At the r²SCAN+rVV10 level, niobium disulfide (NbS₂) [R-3m, #166] shows a volume of 21.3 Å3/atom.

According to r²SCAN, HfCo4Al [F-43m] has a reflection dip wavelength λ_dip of 570 nm and a dip reflectivity R_dip of 51 %.

At the r²SCAN level, alpha-cadmium chromate shows a slope of Eg versus pressure of -26.0 meV/GPa, a computed band-gap deformation potential dE_g/d ln V of 1.37 eV, a computed direct band gap deformation potential ∂Eg,dir/∂ln V of 1.37 eV and a bulk modulus (K) of 52.6 GPa.

At the r²SCAN level, BaGeOF₄ [Pbcm, #57] (600 K) shows a median free path of the heat carriers of 4.6 nm, a median group velocity of heat-carrying phonons of 2.3 km s⁻¹ and a median lifetime of heat-carrying phonons of 2.1 ps.

According to HSE06, Ca₂AsH [P-3m1, #164] has a formation energy from the elements of -0.72 eV/atom.

According to r²SCAN, Ra₂ZrTiO₆ [Fm-3m, #225] has an average electronic part of the relative permittivity of 5.235, a n_avg (long-wavelength limit, mean over directions) of 2.288 and a birefringence Δn (ne − no) of 0.000.

At the r²SCAN level, LaCo₅ (110) [Imma, #74] (terminated by Co over Co and LaCo₂) shows a workfunction of 3.89 eV.

According to r²SCAN+rVV10, fcc Ag(111) on cubic CoSi₂(111) has a work per unit area to separate the interface into two free surfaces of 2.30 J/m^2, a shortest interatomic distance across the interface of 2.45 Å and a contact potential of -0.639 eV.